DFT results

[r2SCAN+rVV10] chalcopyrite BeGeP2: volumetric mass density = 3.44 g/cm³, formation energy ΔEcp relative to the most competing phases = -41 meV atom⁻¹, cohesive energy (E_coh) = 4.10 eV/atom
[r2SCAN+U] ScFeAg2O4 [P-3m1]: mh (∥ ab) = 2.0 m_0, mh* (∥ c) = 7.3 m_0
[r2SCAN+D3(BJ)] ZrHf4Se10 [C2/m], sheet, 1L nanosheet: formation energy = -1.48 eV/atom
[r2SCAN] NpCr2Na3Se6 [C2/m]: electron effective mass = 1.60 m_0
[r2SCAN+rVV10] Fm-3m CaS(100) on R-3m NaInSe2(10-14): separation work = 0.927 J/m2, shortest nearest-neighbour distance across the interface = 2.77 Å, dipole-induced potential shift at the interface = -0.959 eV
[r2SCAN] NpAc3P2N8 [P-3m1]: EFG tensor eigenvalue Vzz for P = -4.32 ×10²¹ V/m², EFG asymmetry (P) = 0.00
[r2SCAN] AlBaGe3 [Fmm2]: small-sphere absorption in water over the 400–700 nm range = 11 μm²/μm³, small-sphere absorption in water over the 700–1350 nm range = 4.7 μm²/μm³
[r2SCAN+U] Ti5YSr4O15 [C2/m]: cell volume per atom = 11.9 Å³/atom
[r2SCAN] AgMg3 [Pmmn]: color coordinate L* = 92, a* value = 1, CIE 1976 b* coordinate = -1, colour coordinate C* (CIELAB) = 2
[HSE06] In2TeSe2 [I41md], substitutional F on the Te site: charge-state transition level (+/-) referenced to the VBM = 1.28 eV, charge-state transition level (+/-) under the CBM = 0.93 eV
[r2SCAN+U] Mn4HgCl8 [C2/m]: electron effective mass = 2.50 m_0
[r2SCAN] ScY2Ge2 [P4/mbm]: EFG tensor eigenvalue Vzz for Y = 2.25 ×10²¹ V/m², EFG asymmetry (Y) = 0.07, EFG tensor eigenvalue Vzz for Sc = 2.13 ×10²¹ V/m², EFG asymmetry (Sc) = 0.00, absolute value of eQV_zz/h at the scandium nucleus = 11.3 MHz, frequency of the uppermost Sc NQR line = 2.43 MHz
[rVV10] SnWS2Se2 [P-3m1]: C33 = 42.69 GPa, C44 = 12.97 GPa, Poisson's ratio (Voigt–Reuss–Hill average) = 0.262
[r2SCAN] FeCo4Al3 [P4/mmm]: spin-spiral stabilization energy relative to the most stable collinear configuration = 0.0 meV per magnetic atom, canting angle from collinear alignment of the spin spiral's closest spins that rotate relative to each other = 0.00 °, spin-spiral rotation angle per unit length = 0 ° per nm
[r2SCAN+rVV10 shifted to the HSE06 gap] Pu2Tl3SbSe6 [C2/m]: theoretical excess of the optical onset over the energy gap = 0.09 eV, direct absorption onset at α = 10 μm⁻¹ = 2.18 eV, linear absorption coefficient (direct transitions, 589 nm) = 6.3 per μm, ideal solar cell efficiency for a 0.5 μm thick absorber with direct absorption only = 30.0 %
[r2SCAN + spin-orbit coupling] La2O4 [C2/m], holes: 300 K Seebeck coefficient when doped to 1e+18 carriers per cubic centimeter = 735 μV K⁻¹, 300 K Seebeck coefficient when doped to 1e+19 carriers per cubic centimeter = 537 μV K⁻¹, 300 K Seebeck coefficient when doped to 1e+20 carriers per cubic centimeter = 343 μV K⁻¹, 300 K Seebeck coefficient when doped to 1e+21 carriers per cubic centimeter = 170 μV K⁻¹